[DFT-PBEsol] Li2NiIn (F-43m, No. 216): bulk modulus = 64 GPa